First-principles data

Yb6Cl13 in C2/c | r²SCAN | energy above hull: 0.0 meV/atom | cohesive energy: 4.18 eV/atom | states at Fermi level: 1.08 per eV per atom | unenhanced Sommerfeld coefficient: 48.4 mJ/(mol K²) | density: 5.39 g/cm³ | formation energy with spin-orbit coupling: -2.643 eV/atom [lab value: density 5.34 g/cm³ (X-ray density)]
TiNp3Tl3S8 in R-3m | r2SCAN+rVV10 | energy above hull: 58 meV/atom | cohesive energy: 4.89 eV/atom | states at Fermi level: 0.12 per eV per atom | unenhanced Sommerfeld coefficient: 4.3 mJ/(mol K²) | density: 6.68 g/cm³ | formation energy with spin-orbit coupling: -1.406 eV/atom
LaCr2P2 in I4/mmm | r²SCAN | energy above hull: 20 meV/atom | cohesive energy: 4.49 eV/atom | states at Fermi level: 0.49 per eV per atom | unenhanced Sommerfeld coefficient: 5.75 mJ/(mol K²) | density: 5.60 g/cm³
Ga2In4Ag in Cc | r²SCAN | energy above hull: 66 meV/atom | cohesive energy: 2.55 eV/atom | states at Fermi level: 0.36 per eV per atom | unenhanced Sommerfeld coefficient: 5.95 mJ/(mol K²) | density: 7.02 g/cm³
In5Ni2Zr in I4/mmm | r²SCAN | energy above hull: 73 meV/atom | cohesive energy: 3.61 eV/atom | states at Fermi level: 0.39 per eV per atom | unenhanced Sommerfeld coefficient: 7.28 mJ/(mol K²) | density: 8.69 g/cm³
Al20Ti2Y in Fd-3m | r²SCAN | energy above hull: 2 meV/atom | cohesive energy: 3.94 eV/atom | states at Fermi level: 0.29 per eV per atom | unenhanced Sommerfeld coefficient: 15.6 mJ/(mol K²) | density: 3.11 g/cm³
Y8GeP3Se4 in R-3m | r²SCAN | energy above hull: 0.0 meV/atom | cohesive energy: 5.52 eV/atom | states at Fermi level: 0.31 per eV per atom | unenhanced Sommerfeld coefficient: 11.7 mJ/(mol K²) | density: 5.19 g/cm³
La2InGe in P21/m | r²SCAN | energy above hull: 42 meV/atom | cohesive energy: 4.34 eV/atom | states at Fermi level: 0.42 per eV per atom | unenhanced Sommerfeld coefficient: 3.96 mJ/(mol K²) | density: 6.43 g/cm³
Zr5Sc3 in Cmmm | r²SCAN | energy above hull: 75 meV/atom | cohesive energy: 5.01 eV/atom | states at Fermi level: 1.47 per eV per atom | unenhanced Sommerfeld coefficient: 27.76 mJ/(mol K²) | density: 5.19 g/cm³
ZrTa2Mn3 in P4/mmm | r²SCAN | energy above hull: 102 meV/atom | cohesive energy: 5.24 eV/atom | states at Fermi level: 0.59 per eV per atom | unenhanced Sommerfeld coefficient: 8.40 mJ/(mol K²) | density: 11.63 g/cm³ | formation energy with spin-orbit coupling: -0.038 eV/atom
Co5La12Ge in Immm | r²SCAN | energy above hull: 67 meV/atom | cohesive energy: 4.26 eV/atom | states at Fermi level: 0.66 per eV per atom | unenhanced Sommerfeld coefficient: 28.1 mJ/(mol K²) | density: 6.83 g/cm³
Zn3Au4 in R-3m | r²SCAN | energy above hull: 42 meV/atom | cohesive energy: 2.75 eV/atom | states at Fermi level: 0.27 per eV per atom | unenhanced Sommerfeld coefficient: 4.55 mJ/(mol K²) | density: 13.87 g/cm³ | formation energy with spin-orbit coupling: -0.168 eV/atom
Ru4Sr3O12 in I4/mmm | r²SCAN | energy above hull: 57 meV/atom | cohesive energy: 5.21 eV/atom | states at Fermi level: 0.15 per eV per atom | unenhanced Sommerfeld coefficient: 6.6 mJ/(mol K²) | density: 6.07 g/cm³
In2Cu9Mg in R-3m | r²SCAN | energy above hull: 57 meV/atom | cohesive energy: 3.48 eV/atom | states at Fermi level: 0.37 per eV per atom | unenhanced Sommerfeld coefficient: 10.6 mJ/(mol K²) | density: 8.09 g/cm³
Rh4Sc3Ca in R-3m | r²SCAN | energy above hull: 34 meV/atom | cohesive energy: 5.36 eV/atom | states at Fermi level: 0.32 per eV per atom | unenhanced Sommerfeld coefficient: 6.00 mJ/(mol K²) | density: 7.10 g/cm³
SrLa7Cu4Sn4O24 in Pm | r²SCAN | energy above hull: 27 meV/atom | cohesive energy: 5.69 eV/atom | states at Fermi level: 0.19 per eV per atom | unenhanced Sommerfeld coefficient: 18.0 mJ/(mol K²) | density: 7.01 g/cm³ | formation energy with spin-orbit coupling: -2.540 eV/atom